DFT results

Formula; Symmetry; System; Theory; Remark; Result
Ca2SiB2O7; P-421m; -; r2SCAN meta-GGA; -; "energy above hull 0.0 meV/atom; cohesive energy 6.50 eV/atom; density 3.31 g/cm³"
rhombohedral ZnMg4Se5; R3m; at 6 GPa; HISS; -; volume 23.2 Å³ per atom
GaAs/Al0.25Ga0.75As0.9375Sb0.0625, strained to GaAs (001); -; -; HSE06+SOC; -; "electron barrier from the first layer into the second 0.165 eV; hole barrier from the first layer into the second 0.0192 eV; calculated first layer's gap 1.30 eV; calculated second layer's gap 1.49 eV"
tetragonal GaAuMg6; I4/mmm; -; r2SCAN meta-GGA; -; "elastic constant (C11) 88.0 GPa; elastic constant (C12) 25.1 GPa; elastic constant (C13) 46.7 GPa; elastic constant (C33) 50.8 GPa; elastic constant (C44) 43.6 GPa; elastic constant (C66) 4.3 GPa"
triclinic GaAlAu2SSe3; P1; on the lattice of Ag2AlGaSSe3; HSE06 hybrid DFT; -; calculated band gap 2.28 eV
tetragonal Zn4Co2Ti5; I4/mmm; -; r2SCAN meta-GGA; -; volume 14.6 Å³ per atom
tetragonal Mg3Y2Sr; P4/mmm; -; r2SCAN meta-GGA; metallic, and in good metals electrons carry most of the heat; "bulk over shear modulus 1.64; longitudinal sound speed 4.48 km/s; transverse sound speed 2.60 km/s; mean sound speed 2.88 km/s; Debye temperature 275 K; minimum lattice thermal conductivity 0.55 W/(m K)"
orthorhombic InAgSeS; I212121; -; HSE06 hybrid DFT; -; formation energy -0.55 eV per atom
trigonal AlPtBiO6; P-31c; -; r2SCAN meta-GGA; -; states at the Fermi level 0.063 per eV per atom
triclinic TeSe; P1; Se-site N, site 1a at 0.73 0.77 0.84; r2SCAN+rVV10 with HSE06 band edges; -; "unpaired electrons (charge +1) 0.00; unpaired electrons (charge 0) 1; unpaired electrons (charge -1) 0.00"
orthorhombic Al6CuNi2; Immm; -; MS0; -; density of states within about 0.2 eV of the Fermi level 0.369 states/eV per atom
tetragonal Bi4SnCa2; I4/mmm; -; r2SCAN+rVV10; -; "nearest neighbours (Ca–Bi) 3.39 Å; nearest neighbours (Sn–Bi) 3.39 Å"